Simulation summary

We ran DFT (r2SCAN) on monoclinic Sn2O3 (tin sesquioxide) (space group P21/c) (constrained to the Pb2O3 lattice) and found that its lowest Γ-point phonon frequency excluding acoustic modes (imaginary reported as negative) is 61.34 cm-1, its average high-frequency dielectric constant is 5.556 and its zero-frequency electronic refractive index (directional average) is 2.357.
We ran r²SCAN+rVV10 on triclinic C15H14CoN2O4 (space group P-1) and found that its average QTAIM atomic volume of N is 12.9 Å3, its average QTAIM atomic volume of H is 6.1 Å3, its average QTAIM atomic volume of Co is 9.7 Å3, its average QTAIM atomic volume of C is 9.3 Å3 and its average QTAIM atomic volume of O is 15.6 Å3.